Q: What does r²SCAN+U give for KMnCl3 (Pnma)?
A: The CBM effective mass is 1.30 mₑ.